Within r²SCAN, CrPd14Ge [P4/mmm] is found to have a unit cell volume of 237.0 Å³, a number of atoms in the cell of 16 and a volume per atom of 14.81 Å³.
Within r²SCAN, hexagonal Nb2V3Ni [#194] is found to have a unit cell volume (12 atoms) of 173.6 Å³ and a volume per atom of 14.47 Å³.
cubic Ni3Zn4Ge4 [#215] was studied in r²SCAN, where its volume of the conventional unit cell equals 167.5 Å³ and its number of formula units Z equals 1.
LiMgAs [F-43m] was studied in r²SCAN, where its unit cell volume equals 234.2 Å³ and its number of formula units Z equals 4.
Within PBEsol, LaOsSbO6 [P312] is found to have a cell volume V (9 atoms) of 125.7 Å³.
ZnScAlO4 [Imma] was studied in r²SCAN, where its unit cell volume (Z = 4) equals 297.6 Å³.
Within r²SCAN, tetragonal HfRhPtZn [#119] is found to have a cell volume (8 atoms) of 124.1 Å³.
Within PBEsol, tetragonal Cd2ZnS3 [#139] is found to have a unit-cell volume of 222.6 Å³, a number of atoms in the cell of 12 and a volume per atom of 18.55 Å³.